formula	space group	functional	atomic volume [Å³ per atom]
Al₃MgPd₄	I4/mmm	r2SCAN	15
Ca6Ag2N	P21/c	r2SCAN	28